With r2SCAN+rVV10, we obtain for Tl₂CeSe₂Cl₂ in I4/mmm, No. 139 an atomic volume of 34 Å³/atom.
Calculations on TiMn₂ in P6₃/mmc, No. 194 with DFT (r2SCAN) yield a d(log moment)/d(log volume) of 1.83 and a bulk modulus (K) of 86.4 GPa.
Calculations on CsRbZrF₆ in P-31c, No. 163 with DFT (r2SCAN) yield an energy separation between the two highest valence bands of 0.00 eV.
With DFT (r2SCAN), we obtain for Sc₂Zr₂Co₂In₅ in P2/m, No. 10 a stiffness coefficient c44 of 58.3 GPa, a stiffness coefficient c55 of 37.8 GPa, a stiffness coefficient c66 of 63.9 GPa, a stiffness coefficient c15 of -12.3 GPa, a stiffness coefficient c25 of -2.4 GPa and a stiffness coefficient c35 of 7.5 GPa.
Calculations on AgIn3Sb2Te2 in P-4m2 with r2SCAN+rVV10 yield a 298 K rms displacement ⟨u_c²⟩^(1/2) of silver atoms of 0.194 Å, a u_rms,⊥c(Ag, 298 K) of 0.183 Å, a 298 K rms displacement ⟨u_c²⟩^(1/2) of indium atoms of 0.134 Å, a u_rms,⊥c(In, 298 K) of 0.129 Å, a 298 K rms displacement ⟨u_c²⟩^(1/2) of antimony atoms of 0.123 Å and a u_rms,⊥c(Sb, 298 K) of 0.119 Å.
With DFT (r2SCAN), we obtain for Sr3In11 in Immm a Sr rms displacement from equilibrium along a, ⟨u_a²⟩^(1/2), at 298 K of 0.126 Å, an rms displacement of Sr along the b axis at 298 K of 0.138 Å, a 298 K rms displacement ⟨u_c²⟩^(1/2) of strontium atoms of 0.123 Å, an In rms displacement from equilibrium along a, ⟨u_a²⟩^(1/2), at 298 K of 0.138 Å, an rms displacement of In along the b axis at 298 K of 0.144 Å and a 298 K rms displacement ⟨u_c²⟩^(1/2) of indium atoms of 0.140 Å.
With PET-OMat-S+D3(BJ) (machine-learned potential), we obtain for half-Heusler HfRhAs in F-43m an incompressibility of 165 GPa.
Calculations on amorphous SiO₂/HfO₂ with a mixed-oxide dipole layer (50% Al, 50% B) with DFT (r2SCAN) (remark: a learned potential made the glass) yield a Δt (thickness added to the stack) of 2.06 Å and an energy per cation with respect to the bulk crystalline oxide of 0.246 eV.
Calculations on K5Pb3As3 in Pnma with r2SCAN+rVV10 shifted to the HSE06 gap yield a long-wavelength refractive index of 3.12, a high-frequency dielectric constant ε∞ of 9.76, an index of refraction n for 589 nm light of 3.41, a long-wavelength Δn of 0.802, a birefringence at 589 nm of 1.084 and a lowest photon energy with direct absorption coefficient α_dir ≥ 1 μm⁻¹ of 1.34 eV.
Calculations on a (010)-oriented CsCNSe surface in Pnma, No. 62 (12.7 Å film) with PET-MAD-S 1.6 (machine-learned potential) yield a γ_surf of 0.1 J/m2.
With DFT (r2SCAN), we obtain for Zr₄ZnSn in P4/mcc, No. 124 a zz component of the Zr electric-field-gradient tensor in its principal axis system of 7.37 ×10²¹ V/m², a zirconium electric field gradient (EFG) asymmetry parameter of 0.39, a modulus of the zirconium nuclear quadrupole coupling e²Qq/h of 31.3 MHz, a highest pure quadrupole resonance frequency of zirconium of 9.14 MHz, a zz component of the Zn electric-field-gradient tensor in its principal axis system of 3.98 ×10²¹ V/m² and a zinc electric field gradient (EFG) asymmetry parameter of 0.00.
Calculations on Mg2Pt5ZnSi2 in P4/mbm with DFT (r2SCAN) yield an ε″ (interband, 3 eV) of 12 and an ε″ (interband, 5 eV) of 6.3.
Calculations on HfTi₂PdNi₃P₄ in Pm, No. 6 with MS-B86bl yield a mean density of states in a window of roughly ±0.4 eV centred on EF of 0.343 states/eV per atom.
Calculations on BiHfSbO6 in P-31c with DFT (r2SCAN) yield a density-of-states mass of conduction electrons of 0.49 m₀, a 300 K effective density of conduction-band states NC of 8.6e+18 cm⁻³, an E_CB2 − E_CB1 of 0.83 eV, a hole mass of 0.63 m₀, a DOS effective mass m*_DOS (holes) of 0.61 m₀ and an effective DOS Nv (T = 300 K) of 1.2e+19 cm⁻³.
Calculations on NaHfO(AsO4) in C2/c with DFT (r2SCAN) yield an energy above the hull (EAH) of 0.0 meV atom⁻¹, a cohesive energy per atom of 5.54 eV atom⁻¹, a mass density of 5.53 g/cm³ and a formation energy with SOC of -2.472 eV atom⁻¹.
Calculations on Pd₂B(101) (Pnnm) on a titanium dioxide (101) (I4₁/amd) substrate with r2SCAN+rVV10 (remark: this method failed a lab check: work of separation) yield a work of separation per unit area of 0.92 J/m2.
Calculations on Na₂PmAcTe₄ in P2/m, No. 10 with r2SCAN+rVV10 shifted to the HSE06 gap yield a long-wavelength refractive index of 2.56, a high-frequency dielectric constant ε∞ of 6.57, an index of refraction n for 589 nm light of 2.88, a long-wavelength Δn of 0.130, a birefringence at 589 nm of 0.222 and a lowest photon energy with direct absorption coefficient α_dir ≥ 1 μm⁻¹ of 2.69 eV.
With DFT (PBEsol), we obtain for MgCdIn4O8 in F-43m a shear modulus (VRH average) of 51.08 GPa, a Young's modulus E in the Hill approximation of 136.7 GPa, a stiffness matrix element C11 of 188.6 GPa, a stiffness matrix element C12 of 116.4 GPa and a stiffness matrix element C44 of 64.45 GPa.
With r2SCAN+U, we obtain for AgNiF₃ in Cmcm, No. 63 a F_vib(50 K) of 43 meV atom⁻¹, a F_vib(100 K) of 40 meV atom⁻¹, a F_vib(200 K) of 25 meV atom⁻¹, a F_vib(298 K) of 0.0 meV atom⁻¹, a F_vib(600 K) of -116 meV atom⁻¹ and a F_vib(1000 K) of -328 meV atom⁻¹.
Calculations on PrRh2Si2 in I4/mmm with DFT (r2SCAN) yield a dNN(Rh–Si) of 2.40 Å and a dNN(Pr–Si) of 3.18 Å.
Calculations on ordered Sr₃Mg₁.₅Zn₀.₅ in P2₁/m, No. 11 with DFT (r2SCAN) yield an atomic volume of 39 Å³/atom.
Calculations on CsLiCeS₃ in P2₁/m, No. 11 with r2SCAN+rVV10 yield a dNN(Li–S) of 2.42 Å, a dNN(Ce–S) of 2.63 Å and a dNN(Cs–S) of 3.56 Å.
Calculations on SrAg₂SiSe₃S in P1, No. 1 with r2SCAN+rVV10 yield a pressure coefficient of the band gap dE_g/dP of -29.8 meV/GPa, a theoretical change in band gap per unit volumetric strain of 1.33 eV, a theoretical dE_g^dir/d ln V of 1.96 eV and a bulk modulus (K) of 44.7 GPa.
Calculations on Rb2NaFeO4 in C2 with hybrid DFT (HSE06) yield a theoretical minimum direct band gap of 2.25 eV.